compound & space group & case & theory & remark & result \\
\hline
trigonal Na$_8$Ga$_{26}$N$_{25}$ & No. 156 & - & r2SCAN & - & ΔE vs. competing phases 46 meV per atom; total DOS at the Fermi energy 0.09 per eV per atom \\
tetragonal CsSr$_2$Br$_5$ & No. 140 & - & HSEsol & - & V/N 34 Å3/atom \\
tetragonal MoPd$_4$ & No. 87 & - & r2SCAN & - & electron velocity at the Fermi level 3.17 10⁵ m/s \\
tetragonal LaC$_2$ & - & -1% uniaxial strain along [110] & RPBE & - & density of states within about 0.2 eV of the Fermi energy 0.341 states/eV per atom; mean Fermi speed 7.052 10⁵ m/s \\
tetragonal Rb$_2$Li$_4$O$_3$ & No. 139 & - & optB86b-vdW & - & calculated density 3.50 g cm⁻³; ΔE vs. competing phases 31 meV per atom \\
(100) tetragonal ordered Hf$_{0.5}$Ti$_{0.5}$O$_2$ surface & No. 119 & 7.8 Å film & HSE03 & - & CBM depth below vacuum 3.4 eV \\
monoclinic PbSi$_2$N$_4$ & No. 9 & - & revPBE+D3(BJ) & - & V/N 12 Å3/atom \\
trigonal ZrSiC$_2$ & No. 156 & - & PBEsol & doubtful & ε$_s$ 22 \\